Calculated properties

Task: estimate the r2SCAN+rVV10 result for Ni (111) in contact with Zr-terminated SrZrO<sub>3</sub> (010).
Answer: separation between the metal and substrate slabs 1.84 Å

Task: estimate the r2SCAN+rVV10 result for Ir (001) in contact with tetragonal zirconia-structured HfO<sub>2</sub> (101).
Answer: separation between the metal and substrate slabs 1.38 Å

Q: What does r2SCAN+rVV10 give for Au(001) on In2O3(0001) (corundum structure)?
A: The separation between the metal and substrate slabs is 2.17 Å.

Task: estimate the r2SCAN+rVV10 result for Cu(111) on SrO-ended SrTiO3(001) (cubic perovskite structure).
Answer: separation between the metal and substrate slabs 2.69 Å

Q: What does r2SCAN+rVV10 give for Au (001) in contact with Hf-terminated SrHfO<sub>3</sub> (101)?
A: The separation between the metal and substrate slabs is 2.29 Å.

Q: What does r2SCAN+rVV10 give for Ca (111) in contact with SrF<sub>2</sub> (111)?
A: The separation between the metal and substrate slabs is 2.29 Å.

Task: estimate the r2SCAN+rVV10 result for Pt (001) in contact with MgO (001).
Answer: separation between the metal and substrate slabs 2.43 Å

Q: What does r2SCAN+rVV10 give for Mo (110) in contact with VC (110)?
A: The separation between the metal and substrate slabs is 1.59 Å.

Task: estimate the r2SCAN+rVV10 result for Nb (110) in contact with CaO (110).
Answer: separation between the metal and substrate slabs 2.38 Å

Task: estimate the r2SCAN+rVV10 result for TiN (001) in contact with Ta<sub>2</sub>O<sub>5</sub> (111).
Answer: separation between the metal and substrate slabs 1.88 Å

Task: estimate the r2SCAN+rVV10 result for Pb (111) in contact with LaAlO<sub>3</sub> (11−20).
Answer: separation between the metal and substrate slabs 2.51 Å

Q: What does r2SCAN+rVV10 give for Re (0001) in contact with Al<sub>2</sub>SiO<sub>5</sub> (101)?
A: The separation between the metal and substrate slabs is 1.83 Å.

Task: estimate the r2SCAN+rVV10 result for Ir (111) in contact with Na<sub>2</sub>O (111).
Answer: separation between the metal and substrate slabs 2.92 Å

Q: What does r2SCAN+rVV10 give for Co(0001) on LaAlO3(10−10) (rhombohedral perovskite structure)?
A: The separation between the metal and substrate slabs is 1.54 Å.

Q: What does r2SCAN+rVV10 give for the IrTe<sub>2</sub>/single-layer GaTe contact?
A: The sheet-to-surface distance is 3.495 Å, the work function Φ of the contact is 5.105 eV and the change in E<sub>vac</sub> after adding the 2D layer is -0.523 eV.

Q: What does r2SCAN+rVV10 give for the TaN (100)/single-layer ZrSe<sub>3</sub> contact (remark: the sheet didn't stay whole)?
A: The sheet-to-surface distance is 2.56 Å, the work function Φ of the contact is 3.08 eV and the change in E<sub>vac</sub> after adding the 2D layer is 2.27 eV.